crystal & space group & system & method & remark & result \\
\hline
BaIn2Se4 & Fddd & self-trapped electron & r²SCAN+rVV10 & no self-trapped carrier was found & E_ST 0.00 eV \\
CsAs2Se3 & Pnma & self-trapped electron & r²SCAN+rVV10 & no self-trapped carrier was found & E_ST 0.00 eV \\
WSeS & P-6m2 & self-trapped electron & r²SCAN+rVV10 & no self-trapped carrier was found & E_ST 0.00 eV \\
Ca3SbBO3 & P6_3/mmc & self-trapped electron & r2SCAN & no self-trapped carrier was found & E_ST 0.00 eV \\
SrCa3O4 & Pm-3m & self-trapped hole & r2SCAN & - & E_ST 0.41 eV \\
magnesium sulfide & F-43m & self-trapped hole & r2SCAN & - & E_ST 0.23 eV; energy level above the valence band maximum 1.07 eV; lattice distortion energy 0.84 eV \\
CuGa2AsS2 & I-4m2 & self-trapped hole & r2SCAN & no self-trapped carrier was found & E_ST 0.00 eV \\
Sr3As4 & Fdd2 & self-trapped hole & r²SCAN+rVV10 & no self-trapped carrier was found & E_ST 0.00 eV \\
Mg4CdS5 & I-4m2 & self-trapped electron & r2SCAN & no self-trapped carrier was found & E_ST 0.00 eV \\
beta-calcium nitride & - & self-trapped hole & r2SCAN & no self-trapped carrier was found & E_ST 0.00 eV \\
Cu2In2SeS3 & C2 & self-trapped hole & r2SCAN & no self-trapped carrier was found & E_ST 0.00 eV \\
tungsten trioxide & P2_1/c & self-trapped hole & r2SCAN & - & E_ST 0.39 eV; energy level above the valence band maximum 1.19 eV; lattice distortion energy 0.80 eV; barrier height for site-to-site hopping 0.08 eV \\